At the PBEsol with spin–orbit coupling level, BaIrAl₂ [Cmcm, #63] shows a root mean square Fermi speed of 0.43 ×10⁶ m/s, a coupling weighted logarithmic mean phonon energy of 13 meV, a coupling weighted root mean square phonon energy of 19 meV, a lambda times mean square phonon energy of 160 meV², a phonon energy below which half of lambda lies of 12 meV and a highest phonon energy of 46 meV.